Computed values

formula & space group & method & band gap Eg neglecting spin-orbit coupling (r2SCAN) [eV] \\
\hline
RbCaZnCl5 & C2/c & r2SCAN & 5.40 \\
Ag2PtI6 & P-31m & r2SCAN & 0.60 \\
PtF4 & Fdd2 & r2SCAN & 1.84 \\
C5H11Cl2N3 & P21 & r2SCAN & 4.78 \\